Calculated properties

r²SCAN run on CuSbTe2 [No. 156] finished: unit cell volume (4 atoms) = 114.0 Å³
B3LYP run on InI [No. 63] (remark: it relaxed far from the starting structure) finished: unit cell volume (Z = 4) = 569.5 Å³
r²SCAN run on In2SeS [No. 160] finished: unit cell volume (hexagonal axes) = 299.4 Å³, number of formula units Z = 3
r²SCAN+rVV10 run on Co [No. 139] (remark: doubtful: it relaxed to a cell whose proportions differ from the given one's by over 8%) finished: unit cell volume (2 atoms) = 21.77 Å³
PBE run on Ga3InN3As [No. 38] finished: unit cell volume (Z = 2) = 247.0 Å³
r²SCAN+rVV10 run on RbBr2F [No. 123] finished: unit cell volume (4 atoms) = 115.1 Å³
PBEsol run on LaBaPSe [No. 160] finished: unit cell volume (hexagonal axes) = 368.6 Å³, number of atoms in the cell = 12
PBEsol run on NiCoGeSi [No. 11] finished: unit cell volume (8 atoms) = 98.33 Å³
MACE-MPA-0 (machine-learned potential) run on Sn3SiC4 [No. 215] finished: unit cell volume = 118.2 Å³, number of formula units Z = 1
r²SCAN run on Bi3Au [No. 221] finished: unit cell volume (4 atoms) = 111.4 Å³
revTPSS run on Mn4Be3Si3O12S [No. 218] finished: unit cell volume (46 atoms) = 569.0 Å³
AM05 run on InBNAs [No. 156] finished: unit cell volume (4 atoms) = 58.95 Å³
r²SCAN run on SnB2O4 [No. 60] finished: unit cell volume (Z = 4) = 323.4 Å³, volume per atom = 11.55 Å³
r²SCAN+rVV10 run on SnGe3F8 [No. 5] finished: unit cell volume = 378.9 Å³, number of formula units Z = 2
PBEsol run on In4AlN5 [R3m] finished: unit cell volume (hexagonal axes) = 433.8 Å³, number of formula units Z = 3
PET-OMat-S (machine-learned potential) run on PdRu2CoGe4 [No. 6] finished: unit cell volume (8 atoms) = 119.6 Å³
PBEsol run on rhombohedral AlBiO3 finished: unit cell volume (hexagonal axes) = 330.0 Å³, number of atoms in the cell = 30
LDA run on γ-P3N5 finished: unit cell volume = 145.6 Å³, number of formula units Z = 2
r²SCAN run on YMgRhAu [F-43m] finished: unit cell volume (16 atoms) = 304.6 Å³
PBEsol run on Bi3In4P [No. 215] finished: unit cell volume = 275.3 Å³, number of formula units Z = 1
MACE-MPA-0+D3(BJ) (machine-learned potential) run on Ga4AlNP4 [No. 1] finished: unit cell volume (10 atoms) = 179.5 Å³, volume per atom = 17.95 Å³
r²SCAN run on Nb3TiCu3O11 [No. 167] finished: unit cell volume (hexagonal axes) = 1233 Å³, number of atoms in the cell = 108, volume per atom = 11.42 Å³
r²SCAN run on Fe4GeAs3 [Pm] finished: unit cell volume = 111.4 Å³, number of atoms in the cell = 8, volume per atom = 13.92 Å³
r²SCAN run on Pd3NaS4 [No. 223] finished: unit cell volume = 290.4 Å³, number of formula units Z = 2, volume per atom = 18.15 Å³
r²SCAN+rVV10 run on Sr3HgBr8 [R-3m] finished: unit cell volume (hexagonal axes) = 1244 Å³, number of formula units Z = 3, volume per atom = 34.56 Å³
r²SCAN+rVV10 run on Zn5NiTi2 [No. 139] finished: unit cell volume = 219.3 Å³, number of atoms in the cell = 16
r²SCAN run on LaSeF [No. 194] finished: unit cell volume = 127.4 Å³, number of formula units Z = 2
r²SCAN+rVV10 run on Hf3CoGa3 [C2/m] finished: unit cell volume = 475.1 Å³, number of formula units Z = 4
PBEsol run on Al2Co [No. 225] finished: unit cell volume = 176.0 Å³, number of atoms in the cell = 12
PET-OMat-S (machine-learned potential) run on AlCuCl4 [No. 5] finished: unit cell volume (Z = 2) = 327.8 Å³
r²SCAN run on Pt4Ac2LiSi3 [No. 115] finished: unit cell volume (10 atoms) = 191.4 Å³, volume per atom = 19.14 Å³
SOGGA run on GaMo4C2As [No. 187] finished: unit cell volume (Z = 1) = 103.8 Å³, volume per atom = 12.98 Å³